Calculated properties

Formula; Method; Result
+1%-strained NC–Si(NH)–O–Si–Cl dimer structure; PBE; E_strain + E_steric 1.03 eV per dimer
HO–Si–Si–H dimers at +1% strain; PBE; "E_strain + E_steric 0.03 eV per dimer; ionization energy (IE) 4.37 eV"
Si–Si dimer with H₃CO– on the left atom and –SH on the right under +1% applied strain; PBE; "E_strain + E_steric 0.05 eV per dimer; ionization energy (IE) 4.27 eV"
−0.5% strained H-Si-Si(CH₂)(O)-OCH₃ dimer structure; PBE; "E_strain + E_steric 1.86 eV per dimer; ionization energy (IE) 3.42 eV"
NC–Si–Si–CH3 dimers at −2% strain; PBE; "E_strain + E_steric 0.08 eV per dimer; ionization energy (IE) 6.11 eV"